Simulation summary

formula	symmetry	functional	remark	highest zone-center phonon [cm⁻¹]
Sr2PtHg	R3m	PET-MAD-S 1.6 (machine-learned potential)	without LO-TO splitting	135